Simulation summary

- Y2TiCo2 in Immm: r²SCAN unit cell volume (Z = 2) 193.4 Å³
- face-centered cubic Ir: LDA unit cell volume 55.45 Å³, number of atoms in the cell 4
- Al₂Ga₂TeSe₂S in Pm: rVV10 unit cell volume 212.4 Å³, number of formula units Z 1
- Pr₁₂In₅As₉ in P31m: r2SCAN+rVV10 conventional cell volume (Z = 1) 734.0 Å³, volume per atom 28.23 Å³
- KSn₂Se₂S₂ in P1: HSE06 unit cell volume (Z = 2) 451.1 Å³, volume per atom 32.22 Å³
- Li3LaCrN3 in P-31m: r²SCAN unit cell volume (Z = 2) 180.2 Å³
- Zn3N2 in C2/m: PET-MAD-S 1.6 (machine-learned potential) volume of the conventional unit cell 328.5 Å³, number of formula units Z 6
- K3BiO4 in Pmn21: PBE cell volume (Z = 2) 384.2 Å³
- Cu₂O(SeO₄) in C2/m: r2SCAN+U unit cell volume 405.4 Å³, number of atoms in the cell 32
- Ba₂NH in P-3m1: rVV10 cell volume V 92.28 Å³, number of formula units Z 1, volume per atom 23.07 Å³
- YAl₃Te₆ in P-31c: r2SCAN+rVV10 cell volume V 830.8 Å³, number of atoms in the cell 20
- La₃Pt₃InSn₂ in Amm2: PBEsol cell volume 415.9 Å³, number of atoms in the cell 18, volume per atom 23.10 Å³
- CdSnSeTe in P3m1: r²SCAN cell volume V 135.9 Å³, number of atoms in the cell 4
- Y3PbC in Pm-3m: WC unit cell volume 114.5 Å³, number of formula units Z 1
- SiGe₅N₈ in Cc: HSE06 volume of the unit cell 671.7 Å³, number of formula units Z 4, volume per atom 11.99 Å³
- Ga6P2As3Sb in Pmm2: r2SCAN+rVV10 unit cell volume (12 atoms) 270.5 Å³
- SnC in R3m: HSE06 unit cell volume (hexagonal axes) 2764 Å³, number of atoms in the cell 174
- MgHg₂Se₂S in Cmc2₁: HSE06 unit cell volume 649.9 Å³, number of formula units Z 4, volume per atom 27.08 Å³
- CsCl-type CsAu in Pm-3m: LDA cell volume (2 atoms) 66.26 Å³, volume per atom 33.13 Å³
- CsZnAs in P63/mmc: GAM unit cell volume (6 atoms) 204.6 Å³
- C15 GdFe₂ in Fd-3m: PBE conventional cell volume 387.6 Å³, number of formula units Z 8
- Ca2MoWO8 in I-4: PET-MAD-S 1.6 (machine-learned potential) conventional cell volume 312.2 Å³, number of formula units Z 2, volume per atom 13.01 Å³
- MgZn₄S₄Se in Imm2: MACE-MPA-0 (machine-learned potential) cell volume V 429.5 Å³, number of formula units Z 2
- Sc2GaN3 in P-3m1: PBE volume of the conventional unit cell 65.61 Å³, number of formula units Z 1